Calculated properties

With r²SCAN, we obtain for Hf4FeAl (space group P4/mcc) an electric field gradient (EFG) Vzz at hafnium nuclei of 16.2 ×10²¹ V/m², a Hf-site field-gradient asymmetry parameter of 0.65, a modulus of the hafnium nuclear quadrupole coupling e²Qq/h of 1316 MHz, a highest NQR transition frequency for Hf of 270 MHz, an electric field gradient (EFG) Vzz at iron nuclei of -5.29 ×10²¹ V/m² and a Fe-site field-gradient asymmetry parameter of 0.00.
Calculations on NdIr2 (space group Fd-3m) with r²SCAN yield an electric field gradient (EFG) Vzz at neodymium nuclei of 0.00 ×10²¹ V/m².
Calculations on MgRhSi2 (space group Cmcm) with r²SCAN yield an electric field gradient (EFG) Vzz at magnesium nuclei of 2.56 ×10²¹ V/m², a Mg-site field-gradient asymmetry parameter of 0.97, a modulus of the magnesium nuclear quadrupole coupling e²Qq/h of 12.3 MHz, a highest NQR transition frequency for Mg of 3.27 MHz, an electric field gradient (EFG) Vzz at rhodium nuclei of -3.88 ×10²¹ V/m² and a Rh-site field-gradient asymmetry parameter of 0.12.
Calculations on V6CrFe5 (space group Immm) with r²SCAN yield an electric field gradient (EFG) Vzz at chromium nuclei of 0.39 ×10²¹ V/m², a Cr-site field-gradient asymmetry parameter of 0.15, a modulus of the chromium nuclear quadrupole coupling e²Qq/h of 1.42 MHz and a highest NQR transition frequency for Cr of 0.714 MHz.
Calculations on ScOF (space group P21/c) with r²SCAN yield an electric field gradient (EFG) Vzz at scandium nuclei of 2.28 ×10²¹ V/m², a Sc-site field-gradient asymmetry parameter of 0.63, a modulus of the scandium nuclear quadrupole coupling e²Qq/h of 12.1 MHz, a highest NQR transition frequency for Sc of 2.48 MHz, an electric field gradient (EFG) Vzz at oxygen nuclei of -1.01 ×10²¹ V/m² and an O-site field-gradient asymmetry parameter of 0.35.
Calculations on V4FeGaC2 (space group P-6m2) with r²SCAN yield an electric field gradient (EFG) Vzz at carbon nuclei of 0.07 ×10²¹ V/m² and a C-site field-gradient asymmetry parameter of 0.00.
With r²SCAN, we obtain for Y6Mg23Si (space group Fm-3m) an electric field gradient (EFG) Vzz at yttrium nuclei of -1.35 ×10²¹ V/m², an Y-site field-gradient asymmetry parameter of 0.00 and an electric field gradient (EFG) Vzz at silicon nuclei of 0.00 ×10²¹ V/m².
Calculations on K3ZnH5 (space group I4/mcm) with r²SCAN yield an electric field gradient (EFG) Vzz at zinc nuclei of -1.00 ×10²¹ V/m², a Zn-site field-gradient asymmetry parameter of 0.00, a modulus of the zinc nuclear quadrupole coupling e²Qq/h of 2.96 MHz and a highest NQR transition frequency for Zn of 0.889 MHz.